* CdSiN2 (Pna21): r2SCAN, at 300 K electron effective mass for density of states calculations 0.33 m_e, hole DOS mass 2.31 m_e
* Cu₂Mg₃O₁₄Si₄ (No. 15): r2SCAN meta-GGA mean Bader atomic volume of copper 8.7 Å^3, mean Bader atomic volume of magnesium 5.5 Å^3, mean Bader atomic volume of silicon 2.7 Å^3, mean Bader atomic volume of oxygen 15.3 Å^3
* C₄H₁₆CaCl₂N₈O₄ (No. 14): r2SCAN+rVV10 EFG tensor eigenvalue V_zz for Ca 2.96 ×10²¹ V/m², asymmetry parameter η of the Ca EFG tensor 0.55, magnitude of C_Q(Ca) 2.92 MHz, frequency of the uppermost Ca NQR line 0.606 MHz, EFG tensor eigenvalue V_zz for Cl 1.97 ×10²¹ V/m², asymmetry parameter η of the Cl EFG tensor 0.85
* P6/mmm LaGa2(10-12) on Fm-3m ThO2(110), fit 2: r2SCAN+rVV10 with HSE06 band edges (remark: this method failed a lab check: a barrier's change between two metals on one substrate) Schottky barrier Φ_n 1.65 eV, Schottky barrier Φ_p 4.38 eV
* BeCrLa₃S₇ (No. 173): r2SCAN and HSE06 ν of the strongest IR band 164 1/cm, intensity of the strongest infrared line 1257 km/mol, summed IR intensity ΣI_IR 6340 km/mol, max. polar LO freq. 543 1/cm
* CoHfMnRh (No. 216), [001] axis strained uniaxially by +1%: AM05 magnetic moment 1.22 μB/atom
* Pd₄Sc₃Sn (No. 123): r2SCAN meta-GGA (remark: metallic, and in good metals electrons carry most of the heat) bulk/shear modulus ratio 3.87, longitudinal speed of sound 4.61 km/s, transverse elastic wave velocity v_t 2.02 km/s, average sound velocity 2.28 km/s, Debye temperature 260 K, minimum phonon thermal conductivity 0.71 W m-1 K-1
* LiScSe₂ (No. 166): PET-OMAD-S (machine-learned potential) modulus of rigidity (Hill average) 29.72 GPa, VRH-averaged elastic modulus E 73.53 GPa, c11 105.5 GPa, c12 28.15 GPa, c13 23.35 GPa, c33 68.78 GPa
* HgP₄Si₂Zn (No. 82): PET-OMat-S (machine-learned potential) K_0 78 GPa
* beta-Si3N4 (P63/m), C on Si's site next to O on N's site: HSE06 hybrid DFT (remark: shallow levels aren't counted) maximum stable charge 1 e
* CuH (No. 186): r2SCAN meta-GGA calculated band gap 0.74 eV
* KSrBr3 (R-3), neutral Br vacancy, 30-atom cell, from the pure elements: PET-OMat-S (machine-learned potential) formation energy 3.81 eV
* P₃SbSn₂Zn₂ (No. 5), neutral P vacancy (site 1 of 2), 32-atom supercell: r2SCAN+SOC calculated widest band gap in the vicinity of the Fermi level 0.398 eV, calculated ε(lowest unoccupied) − ε(highest occupied) 0.000 eV
* Nd3Pt4 (R-3): r2SCAN meta-GGA stiffness coefficient c11 140 GPa, stiffness coefficient c12 89.5 GPa, stiffness coefficient c13 90.8 GPa, stiffness coefficient c33 171 GPa, stiffness coefficient c44 31.7 GPa, stiffness coefficient c14 0.2 GPa
* LiMnS₄Sn (No. 74): r2SCAN meta-GGA asymmetry parameter η of the Sn EFG tensor 0.26
* Ba₄Cd₃Tl (No. 139): r2SCAN meta-GGA bare intraband plasma frequency ħω_p 3.42 eV, energy of the lowest plasmon mode 7.62 eV, plasmonic quality factor −ε_1/ε_2 at 633 nm 0.51, percentage of solar radiation absorbed by an opaque slab 37 %, light transmittance τ_v of a 10 nm layer 37 %, spectral width of the indefinite-permittivity range 0.00 eV
* O₉Te₂V₂ (No. 14), Cl-for-O substitution, on the 4e position, fractional coordinates 0.19, 0.64, 0.95: r2SCAN with HSE06 band edges (+/0) donor level above the valence band 2.14 eV, (+/0) donor level below the conduction band 1.09 eV
* pseudo-hollandite Cr₅Se₈Tl: DFT (PBE) (remark: in its own antiferromagnetic order) magnetic moment 0.00 μB/atom
* BaIn₂P₂ (No. 194), carriers: holes: HSE06 hybrid DFT hole mass m_h along the lowest-mass direction with the HSE06 hybrid functional 0.08 m_e, HSE06 hole effective mass along the heaviest direction 0.44 m_e, assured hole density-of-states effective mass (HSE06) 0.23 m_e, N_v*K* for holes (HSE06) 1.5, assured valence-band Fermi surface complexity factor N_v*K* from HSE06 1.5, minimum vertical separation between the two highest valence bands near the VBM (HSE06) 1.17 eV
* indium(101)–Al-terminated aluminum diboride (101̄4) interface: r2SCAN+rVV10 W_sep 1.40 J/m^2, adhesion work (no more than twice the surface energy of the metal) 1.03 J/m^2, contact angle (CA) 0 °, interface distance d_int 1.99 Å
* In₂NiS₄ (No. 74): r2SCAN meta-GGA (remark: without LO-TO splitting) highest Γ-point phonon frequency 370 1/cm
* Au₃Mn (No. 194): r2SCAN meta-GGA mean atomic volume 17.0 Å^3/atom
* CaZnBiSb (I4/mmm): PET-OMat-S (machine-learned potential) (remark: without LO-TO splitting) highest Γ-point phonon frequency 164 1/cm
* CeFeGe₃ (No. 107): r2SCAN meta-GGA interband ε_2 at 0.5 eV 45, interband ε_2 at 0.75 eV 38, interband ε_2 at 1 eV 29, interband ε_2 at 1.25 eV 36, interband ε_2 at 1.5 eV 27, interband ε_2 at 2 eV 21
* junction between β-(Al₀.₃₇₅Ga₀.₆₂₅)₂O₃ and β-Ga₂O₃ (substrate: β-Al₀.₅In₀.₂₅Ga₁.₂₅O₃(001)): a dielectric-dependent hybrid with spin–orbit coupling (remark: this method failed a lab check: barrier for holes) hole barrier from β-(Al0.375Ga0.625)2O3 into β-Ga2O3 -0.021 eV
* CdCs₂P₂Zn (No. 72): r2SCAN+rVV10 E_hull 23 meV per atom, atomization energy per atom 2.44 eV per atom, density ρ 5.11 g/cm^3
* AgS₄ScSn (No. 74), holes: HSE06 with spin–orbit coupling maximum PF/τ at 300 K with a Seebeck coefficient of at least 100 μV/K in magnitude 12 ×10¹⁰ W/(m K² s)
* Cl₄K₂Pd (No. 123): r2SCAN with spin–orbit coupling S_undoped(900 K) -647 uV/K
* Ge₂SSc₃ (No. 71): r2SCAN meta-GGA resistivity × MFP, worst axis 33.8 ×10⁻¹⁶ Ω m²
* Zr2Ir3In2 (R-3m): r2SCAN meta-GGA shear modulus of elasticity 55 GPa, Young's modulus 149 GPa
* Br₁₂CoSc₇ (No. 148), Se-for-Br substitution (site 1 of 2), Se doping level: 8.33%: HSE12 (remark: doubtful) calculated widest band gap in the vicinity of the Fermi level 0.945 eV
* B₂ClLaO₄ (No. 2), (0 0 1) facet, top layer Cl, then La, from the bulk band edges: HSE06 hybrid DFT surface ionisation energy 8.92 eV